| compound | space group | system | method | remark | result | measured |
|---|---|---|---|---|---|---|
| intermetallic ZrTaNi6 | P-6m2, no. 187 | - | r²SCAN | - | energy above hull 11 meV/atom; cohesive energy 5.58 eV/atom; states at Fermi level 0.41 per eV per atom; unenhanced Sommerfeld coefficient 7.84 mJ/(mol K²); density 10.48 g/cm³; formation energy with spin-orbit coupling -0.383 eV/atom | - |
| Ba3TeO6 | P21/c | - | r2SCAN, harmonic, at constant volume | - | harmonic heat capacity at 298 K by r2SCAN 205 J/(mol K) | - |
| intermetallic W3Co2Al3 | P-62m, no. 189 | - | PBEsol+DMFT | - | electronic heat capacity coefficient γ 8.616 mJ/(mol K²) | - |
| Hf2VSe4Te2 | Cm | - | PBEsol+DMFT | - | electronic heat capacity coefficient γ 47.061 mJ/(mol K²) | - |
| intermetallic MoPd6Cu | P4/mmm, no. 123 | - | r²SCAN | - | energy above hull 15 meV/atom; cohesive energy 4.35 eV/atom; states at Fermi level 0.64 per eV per atom; unenhanced Sommerfeld coefficient 12.08 mJ/(mol K²); density 11.41 g/cm³ | - |
| lithium barium platinum oxide LiBa3PtO6 | R-3c, no. 167 | - | r²SCAN | - | energy above hull 0.0 meV/atom; cohesive energy 4.93 eV/atom; states at Fermi level 0.59 per eV per atom; unenhanced Sommerfeld coefficient 15.4 mJ/(mol K²); density 6.91 g/cm³; formation energy with spin-orbit coupling -2.188 eV/atom | - |
| CuSiTe3 | R-3 | - | PBEsol+DMFT | - | electronic heat capacity coefficient γ 7.395 mJ/(mol K²) | - |
| amorphous Sb33Ge14Te53 | - | - | r2SCAN+rVV10 | a learned potential made the glass | vibrational entropy at 300 K 5.91 k_B per atom; zero-point energy 18.0 meV/atom | - |
| La3YRu8P8 | P4/mmm | - | r²SCAN | - | energy above hull 0.0 meV/atom; cohesive energy 5.82 eV/atom; states at Fermi level 0.44 per eV per atom; unenhanced Sommerfeld coefficient 20.8 mJ/(mol K²); density 7.52 g/cm³ | - |
| intermetallic IrCo(11-20) | P-6m2, no. 187 | film 6.6 angstroms in thickness | PBEsol+DMFT | - | electronic heat capacity coefficient γ 41.88 mJ/(mol K²) | - |
| CdInAsS | P3m1, no. 156 | - | r2SCAN+rVV10, quasi-harmonic to first order, at constant pressure, with the electrons' part, if any | - | heat capacity at constant pressure at 300 K by r2SCAN 94.4 J/(mol K) | - |
| rubidium silver cadmium bromide Rb2AgCdBr5 | Cmc21, no. 36 | - | r2SCAN+rVV10 | - | vibrational entropy (50 K) 108.0 J/(mol K); vibrational entropy (100 K) 225.0 J/(mol K); vibrational entropy (200 K) 368.1 J/(mol K); vibrational entropy (298 K) 455.4 J/(mol K); vibrational entropy (600 K) 611.1 J/(mol K); vibrational entropy (1000 K) 725.4 J/(mol K) | - |
| Al7BN8 | Cm, no. 8 | - | r²SCAN | - | vibrational entropy (50 K) 2 J/(mol K); vibrational entropy (100 K) 14 J/(mol K); vibrational entropy (200 K) 77 J/(mol K); vibrational entropy (298 K) 152 J/(mol K); vibrational entropy (600 K) 357 J/(mol K); vibrational entropy (1000 K) 542 J/(mol K) | - |
| HfGeO4 | I41/a, no. 88 | - | r²SCAN | - | isochoric heat capacity (50 K) 12.0 J/(mol K); isochoric heat capacity (100 K) 39.0 J/(mol K); isochoric heat capacity (200 K) 81.6 J/(mol K); isochoric heat capacity (298 K) 106.8 J/(mol K); isochoric heat capacity (600 K) 135.6 J/(mol K); isochoric heat capacity (1000 K) 144.0 J/(mol K) | - |
| LaSb5O12 | R-3m, no. 166 | - | r²SCAN | - | isochoric heat capacity (50 K) 56 J/(mol K); isochoric heat capacity (100 K) 146 J/(mol K); isochoric heat capacity (200 K) 272 J/(mol K); isochoric heat capacity (298 K) 340 J/(mol K); isochoric heat capacity (600 K) 414 J/(mol K); isochoric heat capacity (1000 K) 436 J/(mol K) | - |
| dolomite-type SrSn(BO3)2 | - | - | r²SCAN | - | isochoric heat capacity (50 K) 26 J/(mol K); isochoric heat capacity (100 K) 68 J/(mol K); isochoric heat capacity (200 K) 124 J/(mol K); isochoric heat capacity (298 K) 159 J/(mol K); isochoric heat capacity (600 K) 212 J/(mol K); isochoric heat capacity (1000 K) 233 J/(mol K) | - |
| intermetallic RhAl | P42/mmc, no. 131 | - | PBEsol+DMFT | - | electronic heat capacity coefficient γ 2.800 mJ/(mol K²) | - |
| NiTe2 | Pa-3 | - | r²SCAN | - | lowest optical phonon at the zone centre (negative if imaginary) 76.95 cm⁻¹; heat capacity at constant pressure at 300 K 75.00 J/(mol K); entropy at 298.15 K 120.45 J/(mol K) | NiTe2 (CdI2 type, P-3m1): heat capacity = 75.93 J/(mol K) (298.15 K, calorimetry), standard entropy = 120.3 J/(mol K) (298.15 K, relative to 0 K, zero-point entropy excluded, calorimetry) |
| La3Sb2As | Immm, no. 71 | - | r2SCAN+rVV10 | - | energy above hull 22 meV/atom; cohesive energy 5.16 eV/atom; states at Fermi level 0.07 per eV per atom; unenhanced Sommerfeld coefficient 0.96 mJ/(mol K²); density 6.17 g/cm³; formation energy with spin-orbit coupling -1.607 eV/atom | - |
| radium nickel tantalum oxide Ra2NiTaO6 | Fm-3m, no. 225 | - | r2SCAN+U | - | energy above hull 90 meV/atom; states at Fermi level 0.37 per eV per atom; unenhanced Sommerfeld coefficient 8.7 mJ/(mol K²); density 9.44 g/cm³; formation energy with spin-orbit coupling -2.644 eV/atom | - |
| C4H4O4 | Pc | - | r2SCAN+rVV10 | - | vibrational entropy (50 K) 18 J/(mol K); vibrational entropy (100 K) 49 J/(mol K); vibrational entropy (200 K) 101 J/(mol K); vibrational entropy (298 K) 143 J/(mol K); vibrational entropy (600 K) 252 J/(mol K); vibrational entropy (1000 K) 364 J/(mol K) | - |
| tantalum nickel telluride TaNiTe5 | Cmcm, no. 63 | - | r2SCAN+rVV10 | - | isochoric heat capacity (50 K) 72.1 J/(mol K); isochoric heat capacity (100 K) 130.9 J/(mol K); isochoric heat capacity (200 K) 161.0 J/(mol K); isochoric heat capacity (298 K) 168.0 J/(mol K); isochoric heat capacity (600 K) 172.9 J/(mol K); isochoric heat capacity (1000 K) 174.3 J/(mol K) | - |
| Zr2NiSbP | P63/mmc, no. 194 | lattice fixed to that of Zr2NiAsP | PBEsol+DMFT | - | electronic heat capacity coefficient γ 3.740 mJ/(mol K²) | - |
| Sn3SeS2 | P-3m1, no. 164 | - | r2SCAN+rVV10 | - | energy above hull 77 meV/atom; cohesive energy 3.64 eV/atom; states at Fermi level 0.015 per eV per atom; unenhanced Sommerfeld coefficient 0.18 mJ/(mol K²); density 5.53 g/cm³; formation energy with spin-orbit coupling -0.419 eV/atom | - |
| Ba2InAl | Amm2 | - | r²SCAN | - | energy above hull 94 meV/atom; cohesive energy 2.86 eV/atom; states at Fermi level 0.89 per eV per atom; unenhanced Sommerfeld coefficient 8.40 mJ/(mol K²); density 4.44 g/cm³ | - |
| KZn4AsP2 | R-3m, no. 166 | - | r²SCAN | - | isochoric heat capacity (50 K) 72.0 J/(mol K); isochoric heat capacity (100 K) 130.4 J/(mol K); isochoric heat capacity (200 K) 173.6 J/(mol K); isochoric heat capacity (298 K) 187.2 J/(mol K); isochoric heat capacity (600 K) 196.0 J/(mol K); isochoric heat capacity (1000 K) 198.4 J/(mol K) | - |
| SbP | C2/m, no. 12 | - | r2SCAN+rVV10 | - | energy above hull 73 meV/atom; cohesive energy 3.10 eV/atom; states at Fermi level 0.16 per eV per atom; unenhanced Sommerfeld coefficient 0.76 mJ/(mol K²); density 4.93 g/cm³; formation energy with spin-orbit coupling 0.075 eV/atom | - |
| Ce2CuGe6 | Amm2 | - | r²SCAN | - | energy above hull 62 meV/atom; cohesive energy 4.36 eV/atom; states at Fermi level 0.50 per eV per atom; unenhanced Sommerfeld coefficient 10.53 mJ/(mol K²); density 6.94 g/cm³ | - |
| intermetallic LaScRh2Ga2 | P-3m1, no. 164 | - | r²SCAN | - | energy above hull 33 meV/atom; cohesive energy 5.00 eV/atom; states at Fermi level 0.76 per eV per atom; unenhanced Sommerfeld coefficient 10.68 mJ/(mol K²); density 7.43 g/cm³ | - |
| indium bismuth antimonide In4Bi3Sb | P-43m, no. 215 | - | r²SCAN | - | mean linear thermal expansion coefficient at 300 K 5.549 10⁻⁶/K; mean Grüneisen parameter at 300 K 0.586; heat capacity at constant pressure at 300 K 195.52 J/(mol K); entropy at 298.15 K 387.92 J/(mol K) | - |
| europium iron osmium phosphide EuFeOsP2 | I-4m2, no. 119 | - | r²SCAN | - | energy above hull 30 meV/atom; cohesive energy 5.12 eV/atom; states at Fermi level 0.50 per eV per atom; unenhanced Sommerfeld coefficient 5.90 mJ/(mol K²); density 8.86 g/cm³; formation energy with spin-orbit coupling -0.770 eV/atom | - |
| bismuth palladium oxide BiPd2O4 | P-1, no. 2 | - | r²SCAN | - | energy above hull 0.0 meV/atom; cohesive energy 3.98 eV/atom; states at Fermi level 0.26 per eV per atom; unenhanced Sommerfeld coefficient 4.20 mJ/(mol K²); density 8.93 g/cm³; formation energy with spin-orbit coupling -0.801 eV/atom | - |